When CuGaNb<sub>6</sub> in Pm-3 is calculated with r2SCAN meta-GGA, the imaginary part of the interband dielectric function at 0.5 eV is 139, the imaginary part of the interband dielectric function at 0.75 eV is 62, the imaginary part of the interband dielectric function at 1 eV is 49, the imaginary part of the interband dielectric function at 1.25 eV is 37, the imaginary part of the interband dielectric function at 1.5 eV is 38 and the imaginary part of the interband dielectric function at 2 eV is 27.

When As<sub>2</sub>CdEu<sub>2</sub> in Cmc2<sub>1</sub> is calculated with r2SCAN+rVV10, the imaginary part of the interband dielectric function at 0.5 eV is 8.0, the imaginary part of the interband dielectric function at 0.75 eV is 8.5, the imaginary part of the interband dielectric function at 1 eV is 8.1, the imaginary part of the interband dielectric function at 1.25 eV is 6.0, the imaginary part of the interband dielectric function at 1.5 eV is 5.4 and the imaginary part of the interband dielectric function at 2 eV is 5.1.

When YPt4Au8 in I4/mmm is calculated with r2SCAN meta-GGA, the imaginary part of the interband dielectric function at 0.5 eV is 72, the imaginary part of the interband dielectric function at 0.75 eV is 58, the imaginary part of the interband dielectric function at 1 eV is 36, the imaginary part of the interband dielectric function at 1.25 eV is 26, the imaginary part of the interband dielectric function at 1.5 eV is 20 and the imaginary part of the interband dielectric function at 2 eV is 19.